Simulation summary

1. hexagonal europium trifluoride (EuF3) in P63/m: GGA-PBEsol net magnetic moment 6.0 μB per formula unit
2. monoclinic ScGa5As in Pc: r²SCAN net magnetic moment 0.00 μB per formula unit